DFT results

According to MACE-MPA-0 (machine-learned potential), trigonal SnGeSi$_2$O$_8$ (space group P3, trigonal) has a unit-cell volume of 220.5 Å³, a number of formula units Z of 1 and a volume per atom of 18.38 Å³.
According to MACE-MPA-0 (machine-learned potential), tetragonal V$_7$Sn (space group I4/mmm, tetragonal) has a conventional cell volume of 228.3 Å³ and a number of formula units Z of 2.
According to LDA, orthorhombic BaAu$_2$GeTe$_4$ (space group I222, orthorhombic) (remark: doubtful: it relaxed to a cell whose proportions differ from the given one's by over 8%) has a unit cell volume (Z = 2) of 482.7 Å³.
At the SCAN+rVV10 level, orthorhombic SnGeSe$_2$ (space group Pmmm, orthorhombic) shows a unit-cell volume of 97.97 Å³ and a number of atoms in the cell of 4.
According to r2SCAN, Co7Ge (space group Fm-3m) has a unit cell volume of 357.5 Å³ and a number of atoms in the cell of 32.
At the HSEsol level, AgSbS (space group Pnma) shows a unit cell volume (Z = 4) of 314.5 Å³.
At the PBE level, CsLuMn2O6 (space group P-6m2) shows a unit cell volume (10 atoms) of 131.2 Å³.
According to CHGNet 0.3.0 (machine-learned potential), SiGeC2 (space group P-4m2) has a cell volume V of 45.17 Å³ and a number of formula units Z of 1.
At the PBEsol level, ScTaZnAs (space group Pmmn) shows a volume of the conventional unit cell of 145.5 Å³ and a number of atoms in the cell of 8.
According to r2SCAN, AgCuO2 (space group P21/c) has a unit cell volume of 92.57 Å³, a number of formula units Z of 2 and a volume per atom of 11.57 Å³.
At the PET-OMAD-S (machine-learned potential) level, monoclinic Sn$_8$Ge$_3$C$_5$ (space group Pm, monoclinic) shows a volume of the unit cell of 297.4 Å³ and a number of atoms in the cell of 16.
According to r2SCAN, orthorhombic LaY$_3$Au$_2$ (space group Pmc2$_1$, orthorhombic) has a unit cell volume (Z = 2) of 329.0 Å³.